Computed values

At the r2SCAN+rVV10 level, BaHBr(001) on hexagonal GaN(10-10) shows a work of separation W_sep of 0.37 J/m², a shortest nearest-neighbor distance across the interface of 2.64 Å and an interface dipole potential of -0.34 eV. According to r2SCAN+U, Br6NaU (C2, #5) has a ⟨q_Bader⟩(Na) of 0.88 e, a ⟨q_Bader⟩(U) of 2.31 e and a ⟨q_Bader⟩(Br) of -0.53 e. According to DFT-r2SCAN, Au2La3 (P4/mbm, #127) has an E_form of -0.70 eV atom⁻¹. According to DFT-r2SCAN, PbB4O7 (Pmn21) has a net spin moment of 0.00 μB/atom. At the DFT-HSE06 level, a complex of a Ge atom occupying an In lattice site and a Hf atom occupying an In lattice site (GeIn–HfIn) in bixbyite In2O3 (Ia-3, #206) (remark: shallow levels aren't counted) shows a most favorable charge state for all EF from VBM to CBM of 2 e. At the DFT-PBEsol level, Fe4HfTa (P-3m1, #164) (remark: doubtful: two programs disagree under PBEsol) shows a net spin moment of 0.58 μB/atom. At the r2SCAN+rVV10 level, AsAuTe (Pca2_1, #29) shows a main component Vzz of the EFG tensor at As of 15.0 ×10²¹ V/m², an As quadrupolar asymmetry parameter ηQ of 0.61, a magnitude of the As quadrupole coupling constant of 113 MHz, a position of the highest-frequency peak in the arsenic NQR spectrum of 59.9 MHz, a main component Vzz of the EFG tensor at Te of -27.4 ×10²¹ V/m² and a Te quadrupolar asymmetry parameter ηQ of 0.64. According to HSE06 + SOC, holes in chalcopyrite BeSiAs2 (I-42d) has a maximum PF/τ at 300 K with a Seebeck coefficient of at least 100 μV/K in magnitude of 7.5 ×10¹⁰ W/(m K² s) and a maximum PF/τ at 600 K with a Seebeck coefficient of at least 100 μV/K in magnitude of 30 ×10¹⁰ W/(m K² s).